Computed values

We ran r2SCANh on PdSe (space group No. 135) and found that its cell volume V (48 atoms) is 956.2 Å³. We ran PBEsol on Si (space group No. 10) and found that its unit cell volume is 178.5 Å³ and its number of atoms in the cell is 8. When BaPtSnSi2 (space group I4mm) is calculated with r²SCAN, the conventional cell volume is 222.7 Å³ and the number of atoms in the cell is 10. We ran r2SCAN+U on MgNiSiO$_4$ (space group No. 62) and found that its volume of the unit cell (28 atoms) is 285.6 Å³ and its volume per atom is 10.20 Å³. We ran HSE06 on Fe$_2$Co$_3$Al (space group No. 12) and found that its cell volume (Z = 2) is 145.1 Å³ and its volume per atom is 12.09 Å³. When Ti$_6$Ga$_2$BC (space group No. 12) is calculated with HSE12, the conventional cell volume (20 atoms) is 284.3 Å³. We ran HSE06 on Zn$_3$In$_2$O$_6$ (space group No. 1) and found that its volume of the unit cell is 556.6 Å³ and its number of atoms in the cell is 44. When Hg$_4$CdSe$_4$Te (space group No. 44) is calculated with MACE-MPA-0 (machine-learned potential), the cell volume is 643.1 Å³ and the number of formula units Z is 2.